[r²SCAN] Cs3Ga3S4Te2 (C2/c, #15): density = 3.86 g/cm³, cohesive energy = 3.34 eV/atom